DFT results

According to r2SCAN shifted to the HSE06 gap, Cu2CdSiS4 [Pmn21] has an index of refraction along a at a wavelength of 589 nm of 2.61, a refractive index for 589 nm light polarised parallel to the b-axis of 2.63 and a n (E ∥ c, λ = 589 nm) of 2.68.

According to SOGGA, ordered HgGe₀.₅Si₀.₅As₂ [I-4] has a bulk modulus B_0 of 67 GPa.

At the HSE06 hybrid DFT level, Ag2 Ge1 Hg1 S4 [Pna2₁] shows a calculated electronic band gap of 1.52 eV.

According to r2SCAN+rVV10, Mn1 S2 Se4 V2 [R3m] (at T = 300 K) has a frequency ω at which the normalized cumulative κ_L reaches 50% of 70 cm^-1 and a frequency ω at which the normalized cumulative κ_L reaches 90% of 138 cm^-1.